With r²SCAN, we obtain for HgGaAsTe (P3m1, No. 156) a net magnetic moment per formula unit of 0.00 μB.

Calculations on K2InGaSn4 (P212121) with r²SCAN+rVV10 yield a total spin moment of 0.00 μB per formula unit.

Calculations on V2O2(CN2) (P-3m1) with r²SCAN yield a total spin moment of 4.00 μB per formula unit.

Calculations on GaOBr (Pca21) with r²SCAN+rVV10 yield a net magnetic moment of 0.00 μB/formula unit.

Calculations on MnGa3As4 (P-43m, No. 215) with r²SCAN yield a magnetic moment of 4.0 μB/formula unit.

Calculations on ScPt7Ge2 (I4/mmm, No. 139) with r²SCAN yield a net moment of 0.00 μB/formula unit.

Calculations on Li3VS4 (P-43m, No. 215) with r²SCAN+rVV10 yield a net magnetic moment of 0.00 μB/formula unit.

Calculations on orthorhombic GeS (Pnma, No. 62) with r²SCAN yield a magnetic moment of 0.00 μB/formula unit.

Calculations on Th2FeIr5B2 (P4/mbm, No. 127) with r²SCAN (remark: the magnetic order is undecided) yield a magnetic moment of 0.00 μB per formula unit.

Calculations on Ba2Bi2O5 (P21/m, No. 11) with GGA-PBE yield a net moment per formula unit of 0.00 μB.

With HSE, we obtain for Y4Co3Pt (P4/mmm, No. 123) (remark: another spin order may be lower) a net magnetic moment of 1.96 μB/formula unit.

Calculations on AcTeSe (P4/nmm, No. 129) with LDA yield a total spin moment per formula unit of 0.00 μB.

With r²SCAN, we obtain for MoCd8Zn7Si16P32 (I-4, No. 82) a total magnetic moment per formula unit of 4.00 μB.

Calculations on 4Hc-TaSe2 (P63mc) with optB86b-vdW yield a net magnetic moment of 0.00 μB/formula unit.

Calculations on NaLaSn3Te5 (R3m, No. 160) with HSE06+D3 yield a total spin moment of 0.00 μB/formula unit.

Calculations on CaMgSi2As4 (I-4, No. 82) with r²SCAN yield a net magnetic moment of 0.00 μB per formula unit.

Calculations on SrLaCuN2 (Pnma, No. 62) with r²SCAN yield a total spin moment per formula unit of 0.00 μB.

Calculations on KLaSiS4 (P21, No. 4) with HSE yield a total spin moment of 0.00 μB/formula unit.

With GGA-PBEsol, we obtain for LaCrCl3F3 (Fmm2, No. 42) (remark: another spin order may be lower) a net magnetic moment of 3.00 μB/formula unit.

Calculations on CsHf4Ti2Si10Te2 (Pmm2, No. 25) with r²SCAN+rVV10 yield a net moment of 0.00 μB/formula unit.

With GGA-PBEsol, we obtain for YReNi4 (F-43m, No. 216) (remark: another spin order may be lower) a magnetic moment of 3.26 μB/formula unit.

With r²SCAN+rVV10, we obtain for CdSn4Te5 (P3m1) a magnetic moment of 0.00 μB/formula unit.

Calculations on Ce2YMn4Sn4 (Immm, No. 71) with r²SCAN (remark: doubtful; another spin order may be lower) yield a magnetic moment of 13.18 μB/formula unit.

Calculations on DyRhZn2 (Fm-3m, No. 225) with GGA-PBEsol (remark: 4f moments left out) yield a magnetic moment of 0.00 μB per formula unit.